DFT results

Q: What does BEEF-vdW give for β-KrF2 (P4_2/mnm, tetragonal)?
A: The volume per atom is 22.3 A^3/atom.

Task: estimate the r2SCAN+rVV10 result for orthorhombic Ra2BeSb2 (Ibam, orthorhombic).
Answer: volume per atom 36.1 A^3/atom

Task: estimate the r²SCAN result for tetragonal Ca5Al2Sn (I4/mcm, tetragonal).
Answer: volume per atom 31.2 A^3/atom

Task: estimate the r²SCAN result for tetragonal Hg3BeS4 (I-42m, tetragonal).
Answer: volume per atom 22.4 A^3/atom

Q: What does r2SCAN+rVV10 give for ScInSe3 (I41/amd)?
A: The volume per atom is 26.4 A^3/atom.

Q: What does GGA-PBEsol give for rhombohedral Ga2PAs (R-3m, rhombohedral)?
A: The volume per atom is 21.6 A^3/atom.

Q: What does r²SCAN give for orthorhombic Gd3NbO7 (Ama2, orthorhombic)?
A: The volume per atom is 13.7 A^3/atom.

Task: estimate the r²SCAN result for Ga5C (P2/m).
Answer: volume per atom 18.8 A^3/atom

Q: What does HSE give for tetragonal HfTa3WB5O20 (I4_1md, tetragonal)?
A: The volume per atom is 8.8 A^3/atom.

Task: estimate the BEEF-vdW result for orthorhombic SnGeSSe (Pmmn, orthorhombic) (pressure: 1.5 GPa).
Answer: volume per atom 24.6 A^3/atom

Task: estimate the r²SCAN result for Li2YbGeOS3 (Cm).
Answer: volume per atom 17.6 A^3/atom

Q: What does r2SCAN+U give for orthorhombic FeIn11Mo12O48 (Cmmm, orthorhombic)?
A: The volume per atom is 11.9 A^3/atom.

Task: estimate the r²SCAN result for rhombohedral Hf2In2C (R-3m, rhombohedral) ((0001)-plane biaxial strain: +1.5%).
Answer: volume per atom 19.9 A^3/atom

Task: estimate the r2SCAN+rVV10 result for monoclinic Rb3Pm2SmS6 (C2/m, monoclinic).
Answer: volume per atom 28.4 A^3/atom

Q: What does r²SCAN give for monoclinic Na3RhTi2S6 (C2/m, monoclinic)?
A: The volume per atom is 18.1 A^3/atom.

Task: estimate the GGA-PBEsol result for InSbTe2 (Cm).
Answer: volume per atom 31.6 A^3/atom

Task: estimate the GGA-PBEsol result for Ba2SrWO6 (C2/m) (+1.5% biaxial strain in the (010) plane).
Answer: volume per atom 15.9 A^3/atom

Task: estimate the r²SCAN result for KYSe2 (R-3m).
Answer: volume per atom 29.1 A^3/atom

Task: estimate the r²SCAN result for orthorhombic YAg2Zn (Cmcm, orthorhombic).
Answer: volume per atom 20.2 A^3/atom

Q: What does r²SCAN give for tetragonal MgCo4As2 (P4_2/mnm, tetragonal)?
A: The volume per atom is 13.3 A^3/atom.

Task: estimate the r²SCAN result for monoclinic La(SeO3)F (P2_1/c, monoclinic).
Answer: volume per atom 15.2 A^3/atom

Q: What does r²SCAN give for orthorhombic CrRuRh2 (Pmm2, orthorhombic)?
A: The volume per atom is 13.5 A^3/atom.

Task: estimate the r²SCAN result for hexagonal YAg2Sb (P6_3/mmc, hexagonal).
Answer: volume per atom 22.5 A^3/atom

Q: What does HSE give for triclinic Cs2Hg3Ge2S8 (P-1, triclinic)?
A: The volume per atom is 30.6 A^3/atom.